Calculated properties

r2SCAN+rVV10, with independent particles run on BaSnSb2 (space group Pnma) finished: film's extinction coefficient k at 193 nm = 1.93, film's refractive index n at 193 nm = 0.83
r2SCAN, with independent particles run on CHf3N (space group Fddd, No. 70) finished: film's extinction coefficient k at 193 nm = 1.49, film's refractive index n at 193 nm = 2.21